Simulation summary

| Formula | Symmetry | Theory | Remark | Result |
|---|---|---|---|---|
| ZnMnIn2F6 | Fm-3m | r2SCAN+U | has imaginary modes; without LO-TO splitting | top optical phonon 475 cm⁻¹ |
| TiNbSi2As2 | P4mm, #99 | GGA-PBEsol | - | lowest optical phonon at the zone centre (negative if imaginary) 124.1 cm⁻¹ |